Simulation summary

Within TM, Pt3O8 (space group R-3) (+2% biaxial strain in the (0001) plane, other dimensions held) is found to have a computed band gap Eg of 0.0 eV.
Within r²SCAN, Zr3Ti2Al3 (space group P63/mcm, no. 193) is found to have a magnitude of CQ(Ti) of 8.76 MHz, a highest-frequency Ti NQR line of 1.88 MHz, an EFG tensor eigenvalue Vzz for Al of 1.82 ×10²¹ V/m², an aluminum electric field gradient (EFG) asymmetry parameter of 0.17, a magnitude of CQ(Al) of 6.46 MHz and a highest-frequency Al NQR line of 1.93 MHz.